DFT results

1. GeSiO4 in I41md: rigid-ion Morse (force field) conventional cell volume (24 atoms) 213.5 Å³, volume per atom 8.894 Å³